wurtzite GeSi (P63mc) by r2SCAN with the gap of HSE06, with independent particles -> k$_{film}$(365 nm) 1.31, real part of the film's complex refractive index at 365 nm 5.12
Co3PtO6 (P2/m) by r2SCAN with the gap of HSE06, with independent particles -> k$_{film}$(365 nm) 1.13, real part of the film's complex refractive index at 365 nm 3.17
Sc$_{3}$Zn$_{3}$N (No. 227) by r2SCAN, with independent particles -> k$_{film}$(365 nm) 2.11, real part of the film's complex refractive index at 365 nm 2.56
Ga$_{4}$As$_{3}$N (No. 215) by r2SCAN, with independent particles -> k$_{film}$(365 nm) 1.12, real part of the film's complex refractive index at 365 nm 3.92
Hf$_{4}$NiAs (No. 97) by r2SCAN, with independent particles -> k$_{film}$(365 nm) 2.35, real part of the film's complex refractive index at 365 nm 2.26